Calculated properties

RuSb3 [Im-3]
functional: r2SCAN meta-GGA
cell volume V: 811.5 Å³
number of formula units Z: 8

MnCo₃NiGa₃ [R-3m, #166]
functional: DFT (PBE)
cell volume V (hexagonal axes): 288.7 Å³
number of atoms in the cell: 24

TiNbCN [Pmm2, #25]
functional: r2SCAN meta-GGA
cell volume V (4 atoms): 43.07 Å³
volume per atom: 10.77 Å³

HfTi₂Fe₃Ir₃Ga₃ [Imm2, #44]
functional: r2SCAN meta-GGA
cell volume V: 327.6 Å³
number of atoms in the cell: 24

Ag₂PbCdCl₆ [R3, #146]
functional: MS1
cell volume V (hexagonal axes, 30 atoms): 802.5 Å³

francisite (BiCu₃O₂(SeO₃)₂Cl)
functional: r2SCAN meta-GGA
cell volume V: 444.3 Å³
number of formula units Z: 2

Li₂TeIBr₅ [Cm, #8]
functional: MACE-MPA-0+D3(BJ) (machine-learned potential)
cell volume V (18 atoms): 514.3 Å³

cristobalite-type BAsO4 [I-4]
functional: MACE-MPA-0 (machine-learned potential)
cell volume V: 148.0 Å³
number of atoms in the cell: 12

MgZnO2 [R-3m]
functional: LDA+U
cell volume V (hexagonal axes): 106.8 Å³
number of atoms in the cell: 12
volume per atom: 8.900 Å³

Sn3W2O9 [C2]
functional: r²SCANh
cell volume V (28 atoms): 402.6 Å³

Ruddlesden–Popper Sr₄Ti₃O₁₀
functional: HSE06 hybrid DFT
cell volume V: 425.7 Å³
number of atoms in the cell: 34

V₅Ru₂ [C2/m, #12]
functional: PET-OMAD-S (machine-learned potential)
cell volume V: 181.0 Å³
number of formula units Z: 2
volume per atom: 12.93 Å³

HgAl4Sb4Te [R3m]
functional: PET-OMAD-S (machine-learned potential)
cell volume V (hexagonal axes): 902.2 Å³
number of formula units Z: 3

cubic perovskite BaNbO₃
functional: DFT (PBEsol)
cell volume V: 67.59 Å³
number of formula units Z: 1

NbWPd₂Si₂ [P2₁/m, #11]
functional: DFT (PBEsol)
cell volume V: 174.3 Å³
number of atoms in the cell: 12

L12 VNi₃
functional: DFT (PBEsol)
cell volume V (4 atoms): 43.41 Å³

Ta₂Pd₃ [I4/mmm, #139]
functional: r2SCAN meta-GGA
cell volume V (10 atoms): 158.6 Å³

Ga₂Se₃ [P-3m1, #164]
functional: r²SCAN+rVV10
cell volume V (5 atoms): 111.0 Å³

Ga₅AlN₄P₂ [P3m1, #156]
functional: HSE06 hybrid DFT
cell volume V: 166.8 Å³
number of formula units Z: 1

L12 TiPd3 [Pm-3m]
functional: DFT (PBEsol)
cell volume V: 57.84 Å³
number of atoms in the cell: 4

CuIrSnSe₄ [Imma, #74]
functional: DFT (PBEsol)
cell volume V: 601.8 Å³
number of atoms in the cell: 28

Ge₃As₄ [Fd-3m, #227]
functional: DFT (PBEsol)
cell volume V: 1232 Å³
number of atoms in the cell: 56

Mo [Im-3m]
functional: r2SCAN meta-GGA
cell volume V (2 atoms): 31.41 Å³

VWO5 [P-1]
functional: r²SCAN+U
cell volume V (14 atoms): 154.6 Å³

SrLaAg₂Si₂ [P-3m1, #164]
functional: r2SCAN meta-GGA
cell volume V: 146.5 Å³
number of formula units Z: 1

C₆H₁₄N₂ [P2₁/c, #14]
functional: r²SCAN+D3(BJ)-ATM
cell volume V (44 atoms): 336.5 Å³
volume per atom: 7.647 Å³

Zr₄CoCu₃Si₄As₄ [P-42m, #111]
functional: r2SCAN meta-GGA
cell volume V: 257.1 Å³
number of atoms in the cell: 16
volume per atom: 16.07 Å³

Sr₂Pd₃AuSi₄ [P-4m2, #115]
functional: r2SCAN meta-GGA
cell volume V (10 atoms): 187.9 Å³
volume per atom: 18.79 Å³

La9Ru2Sn3 [P-3m1]
functional: r2SCAN meta-GGA
cell volume V (14 atoms): 451.3 Å³

TiMoN2 [R-3m]
functional: r²SCAN+rVV10
cell volume V (hexagonal axes, 12 atoms): 116.3 Å³

Ba3Pb2Ge2 [Immm]
functional: r2SCAN meta-GGA
cell volume V: 506.9 Å³
number of atoms in the cell: 14
volume per atom: 36.21 Å³

Sr2MnWO6 [R-3]
functional: r2SCAN meta-GGA
cell volume V (hexagonal axes): 386.1 Å³
number of formula units Z: 3